{"formula": "monoclinic CaNi3O5", "sg": "P2_1/m", "xc": "r2SCAN meta-GGA", "unit cell volume [Å³]": 176.9, "number of atoms in the cell": 18, "volume per atom [Å³]": 9.830}
{"formula": "monoclinic TiCo2PtSi4", "sg": "Pm", "xc": "PET-OMat-S (machine-learned potential)", "unit cell volume (Z = 1) [Å³]": 108.8, "volume per atom [Å³]": 13.61}